Compound; Space group; Theory; Result
Zn(N₃)₂; #122; DFT-r2SCAN; volume of the unit cell (28 atoms) 516.0 Å³
K-Sr-Cu compound K₂SrCu; #166; DFT-PBEsol; volume of the unit cell (hexagonal axes, 24 atoms) 1140 Å³